Within r2SCAN, Sr5MgSe4S2 (C2/m, monoclinic) is found to have a unit cell volume (Z = 2) of 675.9 Å³. Within r²SCAN+rVV10, CrAt3 (R-3, rhombohedral) is found to have a unit cell volume (hexagonal axes, Z = 6) of 890.9 Å³ and a volume per atom of 37.12 Å³.